Computed values

CoIr3Ni (Cm) was studied in PET-OMat-S (machine-learned potential), where its unit cell volume (Z = 2) equals 131.1 Å³.
CrGe3 (Pmma) was studied in r2SCAN meta-GGA, where its unit cell volume equals 645.4 Å³ and its number of formula units Z equals 8.
Within PBE0, strontium selenide (SrSe) (R3m) is found to have a volume of the conventional unit cell (hexagonal axes) of 372.6 Å³ and a number of atoms in the cell of 12.
A15 V3Ir was studied in HISS, where its unit cell volume equals 104.9 Å³ and its number of formula units Z equals 2.
Al7Ge13Si4Te8 (P3m1) was studied in optB86b-vdW, where its volume of the unit cell (32 atoms) equals 852.2 Å³.
Li11CuMo6O24 (P1) was studied in HSE06 hybrid DFT, where its unit cell volume equals 582.1 Å³ and its number of formula units Z equals 1.
Within r²SCAN+SOC, ZnAu2Al (P6_3/mmc) is found to have a conventional cell volume of 135.7 Å³, a number of atoms in the cell of 8 and a volume per atom of 16.96 Å³.
Within r²SCAN+rVV10, CsRb3Np2Te6 (C2/m) is found to have a volume of the unit cell of 996.5 Å³, a number of formula units Z of 2 and a volume per atom of 41.52 Å³.
hcp tantalum was studied in DFT-LDA, where its conventional cell volume equals 35.08 Å³ and its number of atoms in the cell equals 2.
Within DFT (PBEsol), MnGaAl (P4_2/mmc) is found to have a unit cell volume of 92.43 Å³ and a number of formula units Z of 2.
Within DFT (PBEsol), Hf5Zn3 (P4/mmm) is found to have a unit cell volume (8 atoms) of 148.4 Å³ and a volume per atom of 18.55 Å³.
Mo3Ge (P4_2/nbc) was studied in r2SCAN meta-GGA, where its volume of the unit cell (Z = 8) equals 494.1 Å³.
Within r2SCAN meta-GGA, Hf4FeNi (I422) is found to have a unit cell volume of 216.5 Å³ and a number of formula units Z of 2.
Within MACE-MPA-0 (machine-learned potential), In (I4/mmm) (remark: doubtful) is found to have a unit cell volume (2 atoms) of 54.42 Å³ and a volume per atom of 27.21 Å³.
Within r2SCAN meta-GGA, Sc35GeN32 (P4/mmm) is found to have a volume of the conventional unit cell of 815.3 Å³ and a number of formula units Z of 1.
Within r²SCAN+rVV10, CaPb3Se4 (Pm-3m) is found to have a unit-cell volume (Z = 1) of 226.7 Å³ and a volume per atom of 28.34 Å³.